When KNaHgSe2 [P2/c] is calculated with DFT-HSE06, the theoretical smallest valence-to-conduction band separation at the same k-point is 2.80 eV, the theoretical energy gap including spin-orbit interaction is 2.60 eV and the theoretical lowest direct energy gap with spin–orbit effects is 2.77 eV.